Calculated properties

With rVV10, we obtain for SiCl<sub>4</sub> in I-43m, #217 (under 1 GPa pressure) a conduction-band effective mass of 0.72 mₑ.

Calculations on cubic CaGeO<sub>3</sub> perovskite in Pm-3m, #221 with SCAN yield a conduction-band effective mass of 0.22 mₑ.

Calculations on NaBa<sub>2</sub>O<sub>6</sub>I in Fm-3m, #225 with DFT (r2SCAN) yield a conduction-band effective mass of 0.51 mₑ.

Calculations on C<sub>8</sub>H<sub>7</sub>ClO in P2<sub>1</sub>2<sub>1</sub>2<sub>1</sub>, #19 with r²SCAN+rVV10 yield a conduction-band effective mass of 3.20 mₑ.

With DFT (PBEsol), we obtain for A-type Y<sub>2</sub>O<sub>3</sub> in P-3m1, #164 a conduction-band effective mass of 0.78 mₑ.

Calculations on Al2Ge2O7 in P43212 with DFT (r2SCAN) yield a conduction-band effective mass of 0.35 mₑ.

With r²SCAN+U, we obtain for PbFe<sub>2</sub>V<sub>2</sub>O<sub>8</sub>F<sub>2</sub> in C2/m, #12 a conduction-band effective mass of 9.20 mₑ.

Calculations on PbZn<sub>3</sub>Se<sub>3</sub>Te in P3m1, #156 with DFT (PBEsol) yield a conduction-band effective mass of 0.75 mₑ.

Calculations on ordered Sr<sub>0.5</sub>Ca<sub>0.5</sub>ZrO<sub>3</sub> in P4/mmm, #123 with DFT (r2SCAN) yield a conduction-band effective mass of 0.52 mₑ.

Calculations on ordered Ba<sub>2</sub>Si<sub>0.5</sub>Ge<sub>0.5</sub>Te<sub>4</sub> in Pm, #6 with DFT (PBEsol) (remark: doubtful) yield a conduction-band effective mass of 0.59 mₑ.

Calculations on Li2RaSiS4 in I-42m with DFT (r2SCAN) yield a conduction-band effective mass of 0.45 mₑ.

Calculations on Na<sub>3</sub>Ca<sub>2</sub>SbS<sub>6</sub> in C2/m, #12 with DFT (r2SCAN) yield a conduction-band effective mass of 0.72 mₑ.

With r²SCAN+rVV10, we obtain for Rb2SnTe2S in P-1 a conduction-band effective mass of 0.73 mₑ.

With DFT (r2SCAN), we obtain for Ga<sub>3</sub>Al<sub>2</sub>N<sub>2</sub>P<sub>3</sub> in Cm, #8 a conduction-band effective mass of 0.18 mₑ.

Calculations on MgSn(PO<sub>4</sub>)<sub>2</sub> in C2/m, #12 with DFT (r2SCAN) yield a conduction-band effective mass of 0.59 mₑ.

Calculations on MoOF in C2/m, #12 with r²SCAN+U+rVV10 yield a conduction-band effective mass of 3.10 mₑ.

Calculations on Al<sub>2</sub>Si<sub>7</sub>C<sub>7</sub>N<sub>2</sub> in Cmc2<sub>1</sub>, #36 with HSE06 with spin-orbit coupling where it matters, over all directions yield a conduction-band effective mass of 0.46 mₑ.

With DFT (r2SCAN), we obtain for KCdClF<sub>2</sub> in P4/mmm, #123 a conduction-band effective mass of 0.41 mₑ.

Calculations on the lead zinc telluride PbZnTe<sub>2</sub> in I-42d, #122 with hybrid DFT (HSE06) yield a conduction-band effective mass of 0.42 mₑ.

With DFT (r2SCAN), we obtain for RbHgRu2O8 in C2/m a conduction-band effective mass of 5.60 mₑ.

Calculations on ordered MgSn<sub>0.5</sub>Ge<sub>0.5</sub>P<sub>2</sub> in I-4, #82 with DFT (r2SCAN) yield a conduction-band effective mass of 0.56 mₑ.

Calculations on K<sub>6</sub>O<sub>2</sub>Te in P-31m, #162 with DFT (PBEsol) yield a conduction-band effective mass of 0.35 mₑ.

With r²SCAN+D3(BJ), we obtain for Zn<sub>2</sub>In<sub>2</sub>S<sub>2</sub>Se<sub>3</sub> in P-3m1, #164 a conduction-band effective mass of 0.13 mₑ.

Calculations on the cesium tin chloride Cs<sub>3</sub>Sn<sub>2</sub>Cl<sub>7</sub> in I4/mmm, #139 with r²SCAN+rVV10 yield a conduction-band effective mass of 0.34 mₑ.

With DFT (r2SCAN), we obtain for Tl2BaTiF8 in P2/m a conduction-band effective mass of 17.00 mₑ.

With r²SCAN+rVV10, we obtain for TbAg3(CN)6·3H2O in P63/mcm a conduction-band effective mass of 0.52 mₑ.

Calculations on YAsO4 in P21/c with DFT (r2SCAN) yield a conduction-band effective mass of 0.51 mₑ.

Calculations on RaMnPoO<sub>6</sub> in P312, #149 with DFT (r2SCAN) yield a conduction-band effective mass of 0.97 mₑ.

Calculations on the magnesium vanadium oxide MgV<sub>4</sub>O<sub>8</sub> in Pm, #6 with r²SCAN+U yield a conduction-band effective mass of 15.00 mₑ.

With DFT (PBEsol), we obtain for InGa<sub>3</sub>Al<sub>2</sub>As<sub>2</sub>Sb<sub>4</sub> in P1, #1 (remark: doubtful: the gap is so narrow that the bands may be inverted) a conduction-band effective mass of 0.03 mₑ.

With PBEsol+D3(BJ), we obtain for SrAgI<sub>2</sub>Br in C2, #5 a conduction-band effective mass of 0.25 mₑ.

Calculations on BaAg2ZnF8 in P-1 with DFT (r2SCAN) yield a conduction-band effective mass of 16.00 mₑ.